First-principles data

According to PET-OMat-S (machine-learned potential), HfNiCuIn (F4̄3m) has a unit cell volume of 252.9 Å³ and a number of atoms in the cell of 16.
According to r2SCAN+rVV10, ZrNi₄Sn (F4̄3m) has a unit cell volume of 321.4 Å³ and a number of atoms in the cell of 24.
At the r2SCAN+U level, SrZnNiO₃ (Pmmn) shows a unit cell volume of 142.9 Å³ and a number of formula units Z of 2.
According to r2SCAN, CuPO₃ (P2₁2₁2₁) has a unit cell volume (Z = 4) of 279.0 Å³ and a volume per atom of 13.95 Å³.
At the r2SCAN+D3(BJ) level, Hf2TiSnS4Se4 (C2/m) shows a unit cell volume (24 atoms) of 555.3 Å³.
At the r2SCAN level, Sc₂Zr₃Si₃ (P6₃/mcm) shows a unit cell volume (Z = 2) of 305.8 Å³ and a volume per atom of 19.11 Å³.
At the MACE-MPA-0 (machine-learned potential) level, In₂GaAs₂Sb (Imm2) shows a unit cell volume (Z = 2) of 355.7 Å³ and a volume per atom of 29.64 Å³.
At the r2SCAN level, Na₄SrCS (P6̄m2) shows a unit cell volume of 163.6 Å³ and a number of formula units Z of 1.
At the PET-MAD-S 1.6 (machine-learned potential) level, TaWGeSi₃ (P4mm) shows a unit cell volume of 85.38 Å³ and a number of atoms in the cell of 6.
According to r2SCAN+rVV10, Li₃GaGeSe₅ (Cc) has a unit cell volume (Z = 4) of 932.4 Å³.
At the PBEsol level, MgScCH (P4/mmm) shows a unit cell volume (4 atoms) of 45.83 Å³ and a volume per atom of 11.46 Å³.
At the r2SCAN level, FeNi₄GeTe₂ (R3m) shows a unit cell volume (hexagonal axes, 24 atoms) of 418.6 Å³.
According to MS-B86bl, CsOsF6 (R-3m) has a unit cell volume (hexagonal axes, Z = 3) of 528.7 Å³.
At the HSE06 level, ordered Rb₀.₅Cs₀.₅ZnAs₀.₇₅P₀.₂₅ (Cm) shows a unit cell volume of 707.7 Å³ and a number of atoms in the cell of 24.
According to optB86b-vdW, RuCuAl₄ (R3̄m) has a unit cell volume (hexagonal axes) of 296.8 Å³ and a number of formula units Z of 3.
At the PBEsol level, BaSrCdO₃ (Imm2) shows a unit cell volume of 209.6 Å³ and a number of atoms in the cell of 12.